{"formula": "Cs3At2Br", "sg": "P-3m1, #164", "xc": "r2SCAN+rVV10", "mean electron mass [electron masses]": 0.33}
{"formula": "V6RhAs", "sg": "Pm-3", "xc": "DFT (r2SCAN)", "states at the Fermi level [per eV per atom]": 1.27}